Compound; Symmetry; Theory; Remark; Magnetic moment per formula unit [μB]
TaMo4C5; P63/mmc; DFT (r2SCAN); -; 0.00
LiB3N; P-3m1; DFT (r2SCAN); -; 0.00
Na2CaO4; Immm; r2SCAN+rVV10; -; 0.00
CoCa2Ge3; P6/mmm; DFT (PBE); another spin order may be lower; 1.33
ZnMn6Ge; P4/mmm; DFT (PBEsol); not the ground state; 10.11
Au2YCa; Fm-3m; DFT (r2SCAN); -; 0.00
lanthanum orthoferrite; P4/mbm; LAK; another spin order may be lower; 4.97
Gd3AlC; Pm-3m; DFT (PBE); other calculations of this phase find no net moment; 21.23
Cr2O5P; C2/c; hybrid DFT (HSE06); -; 0.00
indium trichloride; P63/mmc; rev-vdW-DF2; -; 0.00
GdScO3; P3m1; DFT-LDA; another spin order may be lower; 7.0
SnScBa; P4/nmm; DFT (r2SCAN); -; 0.00
In2Cs2Sb3; P21/c; r2SCAN+rVV10; -; 0.00
HgLi4P2; Immm; r2SCAN+rVV10; -; 0.00
Au2PdFe; P4/mmm; DFT (r2SCAN); -; 0.00
Cu4TiSe4; P-43m; hybrid DFT (HSE06); -; 0.00
W2V2TaSi10; I4/mmm; DFT (r2SCAN); -; 0.00
Ni2CoMo2; I4mm; DFT (PBEsol); another spin order may be lower; 1.80
Cd2Cs2O3; P21/c; SCAN; -; 0.00
ScCsO2; C2/c; DFT (r2SCAN); -; 0.00
ZrSmSb; I4/mmm; DFT (r2SCAN); 4f moments left out; 0.31
L10 FeNi; -; DFT (PBE); -; 3.25
Sn3VS4Se4; P-3m1; DFT-LDA; another spin order may be lower; 1.11
In7ZnAg7EuTe12Se4; P1; r2SCAN+rVV10; the magnetic order is undecided; 6.98